When Ni2ZnAgF8 (C2/m) is calculated with r²SCAN+U, the vibrational entropy (50 K) is 22 J/(mol K), the vibrational entropy (100 K) is 80 J/(mol K), the vibrational entropy (200 K) is 203 J/(mol K), the vibrational entropy (298 K) is 299 J/(mol K), the vibrational entropy (600 K) is 492 J/(mol K) and the vibrational entropy (1000 K) is 641 J/(mol K).
We ran DFT (r2SCAN) on AlZn2Hf (P4/mmm) and found that its energy above hull is 0.0 meV/atom, its cohesive energy is 3.58 eV/atom, its states at Fermi level is 0.27 per eV per atom, its unenhanced Sommerfeld coefficient is 2.56 mJ/(mol K²), its density is 8.66 g/cm³ and its formation energy with spin-orbit coupling is -0.357 eV/atom.
We ran DFT (r2SCAN) on Ga9Zn2Ba3 (Immm) and found that its energy above hull is 127 meV/atom, its cohesive energy is 2.83 eV/atom, its states at Fermi level is 0.39 per eV per atom, its unenhanced Sommerfeld coefficient is 12.7 mJ/(mol K²) and its density is 6.11 g/cm³.
When BiCr3B4O12 (R32) is calculated with r²SCAN+U, the isochoric heat capacity (50 K) is 32 J/(mol K), the isochoric heat capacity (100 K) is 104 J/(mol K), the isochoric heat capacity (200 K) is 228 J/(mol K), the isochoric heat capacity (298 K) is 308 J/(mol K), the isochoric heat capacity (600 K) is 420 J/(mol K) and the isochoric heat capacity (1000 K) is 466 J/(mol K).
When IrSb2 (P21/c) (element: Sb) is calculated with r²SCAN+rVV10, harmonic, at constant volume, the harmonic heat capacity at 298 K by r2SCAN is 71.1 J/(mol K).
We ran DFT (r2SCAN) on SnGa2Pd8 (C2/m) and found that its energy above hull is 35 meV/atom, its cohesive energy is 4.30 eV/atom, its states at Fermi level is 0.36 per eV per atom, its unenhanced Sommerfeld coefficient is 9.3 mJ/(mol K²), its density is 10.93 g/cm³ and its formation energy with spin-orbit coupling is -0.505 eV/atom.
When Al12Cr (Im-3) is calculated with PBEsol+DMFT, the electronic heat capacity coefficient γ is 9.78 mJ/(mol K²).
When MnCs2Se2 (Ibam) is calculated with r²SCAN+rVV10, the vibrational entropy (50 K) is 53.5 J/(mol K), the vibrational entropy (100 K) is 114.0 J/(mol K), the vibrational entropy (200 K) is 191.0 J/(mol K), the vibrational entropy (298 K) is 239.0 J/(mol K), the vibrational entropy (600 K) is 324.5 J/(mol K) and the vibrational entropy (1000 K) is 388.0 J/(mol K).
We ran PBEsol+DMFT on Ca3Cu2O4Br2 (I4/mmm) and found that its electronic heat capacity coefficient γ is 19.40 mJ/(mol K²).
We ran DFT (r2SCAN) on PbSi3O8 (P2/m) and found that its lowest optical phonon at the zone centre (negative if imaginary) is 137.3 cm⁻¹, its mean linear thermal expansion coefficient at 300 K is 4.648 10⁻⁶/K, its mean Grüneisen parameter at 300 K is 1.190, its heat capacity at constant pressure at 300 K is 192.2 J/(mol K) and its entropy at 298.15 K is 153.7 J/(mol K).
When NbAlSrO5 (C2/c) is calculated with a learned potential, harmonic, at constant volume, on a structure that the potential relaxed and DFT didn't, the harmonic heat capacity at 298 K by a learned potential is 145.6 J/(mol K).
We ran PBEsol+DMFT on the (100) surface of TaCoNi (I4mm) (4.7 Å film) and found that its electronic heat capacity coefficient γ is 21.645 mJ/(mol K²).
When half-Heusler NiTiGe is calculated with DFT (r2SCAN), the isochoric heat capacity (50 K) is 9.0 J/(mol K), the isochoric heat capacity (100 K) is 34.5 J/(mol K), the isochoric heat capacity (200 K) is 60.0 J/(mol K), the isochoric heat capacity (298 K) is 67.5 J/(mol K), the isochoric heat capacity (600 K) is 72.9 J/(mol K) and the isochoric heat capacity (1000 K) is 74.1 J/(mol K).
When Y4Sb3As (Pm-3m) is calculated with PET-OMAD-S (machine-learned potential), the mean linear thermal expansion coefficient at 300 K is 12.37 10⁻⁶/K, the mean Grüneisen parameter at 300 K is 1.584, the heat capacity at constant pressure at 300 K is 196.08 J/(mol K) and the entropy at 298.15 K is 311.68 J/(mol K).
We ran r²SCAN, quasi-harmonic to first order, at constant pressure, with the electrons' part, if any on orthorhombic NiGe (Pnma) and found that its heat capacity at constant pressure at 300 K by r2SCAN is 48.0 J/(mol K).
When AgB2O4 (I-42d) is calculated with DFT (r2SCAN), the vibrational entropy (50 K) is 4.9 J/(mol K), the vibrational entropy (100 K) is 18.9 J/(mol K), the vibrational entropy (200 K) is 51.1 J/(mol K), the vibrational entropy (298 K) is 83.3 J/(mol K), the vibrational entropy (600 K) is 168.7 J/(mol K) and the vibrational entropy (1000 K) is 247.1 J/(mol K).
We ran PBEsol+DMFT on VCo (Pm-3m) and found that its electronic heat capacity coefficient γ is 29.24 mJ/(mol K²).
When Ti4NiS8 (R-3m) is calculated with DFT (r2SCAN), the energy above hull is 67 meV/atom, the cohesive energy is 4.97 eV/atom, the states at Fermi level is 0.47 per eV per atom, the unenhanced Sommerfeld coefficient is 14.3 mJ/(mol K²) and the density is 3.51 g/cm³.
When marcasite-type ruthenium dinitride (RuN2) (under 9 GPa pressure) is calculated with PBEsol+DMFT, the electronic heat capacity coefficient γ is 2.832 mJ/(mol K²).
When AlHf3B4 (Pmmm) is calculated with DFT (r2SCAN), the energy above hull is 76 meV/atom, the cohesive energy is 6.78 eV/atom, the states at Fermi level is 0.26 per eV per atom, the unenhanced Sommerfeld coefficient is 4.96 mJ/(mol K²), the density is 10.57 g/cm³ and the formation energy with spin-orbit coupling is -0.847 eV/atom.
When Pt9Ti2Sc (P4/mmm) is calculated with DFT (r2SCAN), the energy above hull is 0.0 meV/atom, the cohesive energy is 6.38 eV/atom, the states at Fermi level is 0.31 per eV per atom, the unenhanced Sommerfeld coefficient is 8.8 mJ/(mol K²), the density is 17.17 g/cm³ and the formation energy with spin-orbit coupling is -0.983 eV/atom.
We ran PET-OMAD-S (machine-learned potential) on hexagonal GaInO3 and found that its entropy at 298.15 K is 97.40 J/(mol K).
We ran DFT (PBEsol) on Mg2BaSb2 (I4/mmm) and found that its entropy at 298.15 K is 206.15 J/(mol K).
When InCdMg5NaO8 (Immm) is calculated with a learned potential, harmonic, at constant volume, on a structure that the potential relaxed and DFT didn't, the harmonic heat capacity at 298 K by a learned potential is 314 J/(mol K).